DFT results

Within HSE06 hybrid DFT, CsRbSe6 (P1) is found to have a conventional cell volume of 586.6 Å³ and a number of formula units Z of 2.

Within r²SCAN+rVV10, Cd2SnSiAs4 (I-4) is found to have a unit cell volume of 412.2 Å³ and a number of formula units Z of 2.

Within DFT (PBEsol), Ta2NbV2N5 (P3m1) is found to have a volume of the unit cell of 97.96 Å³ and a number of atoms in the cell of 10.

Within DFT (PBEsol), AgPtCu (P4/nmm) is found to have a unit cell volume of 85.59 Å³ and a number of formula units Z of 2.

HfWN2 (P-6m2) was studied in DFT (PBE), where its conventional cell volume equals 44.37 Å³ and its number of atoms in the cell equals 4.

Within DFT (PBEsol), CdHgSe2 (P3m1) is found to have a volume of the unit cell of 114.4 Å³ and a number of formula units Z of 1.

Within HSE03, NbIrAgPt (Pmmm) is found to have a unit cell volume of 62.81 Å³, a number of formula units Z of 1 and a volume per atom of 15.70 Å³.

cubic HfO2 (Fm-3m) was studied in DFT (PBEsol), where its unit-cell volume equals 128.3 Å³ and its number of formula units Z equals 4.

Within DFT (PBE), BaLa2In2S7 (Pbam) is found to have a unit cell volume (Z = 2) of 601.7 Å³.

Cd2Zn4STe4Se (Cm) was studied in PET-OMat-S (machine-learned potential), where its cell volume V (24 atoms) equals 696.4 Å³.

Within PET-OMat-S+D3(BJ) (machine-learned potential), Hf2ZrTiO8 (C222) is found to have a unit cell volume (24 atoms) of 323.0 Å³ and a volume per atom of 13.46 Å³.

Cd2MgSeTe2 (P3m1) was studied in PET-OMat-S (machine-learned potential), where its cell volume (6 atoms) equals 200.4 Å³.

AgMg2AlSe4 (I-42m) was studied in r2SCAN meta-GGA, where its cell volume equals 407.2 Å³ and its number of formula units Z equals 2.

ZnS (zinc sulfide) (Cmcm) was studied in rVV10, where its unit cell volume (Z = 4) equals 153.8 Å³.

SrCuSn3 (I4mm) was studied in OFR2, where its cell volume V equals 252.5 Å³ and its number of atoms in the cell equals 10.

Within r2SCAN meta-GGA, PdAu14Sn (Amm2) is found to have a conventional cell volume of 564.5 Å³ and a number of formula units Z of 2.